Simulation summary

Within r2SCAN+rVV10, hexagonal Mg2SbN in P63/mmc is found to have a cell volume V of 132.2 Å³ and a number of formula units Z of 2.